DFT results

1. Na2MnGeO4 [Pc, #7], start: HSE06: spin-polarised G0W0 from HSE06 (with r²SCAN+U's spin-orbit coupling added) band gap by G0W0 from HSE06 with spin-orbit coupling 4.87 eV, splitting of the conduction edge between the spins by G0W0 from HSE06 with spin-orbit coupling 0.00 eV, margin from the conduction edge up to the lowest empty d level by G0W0 from HSE06 with spin-orbit coupling 3.28 eV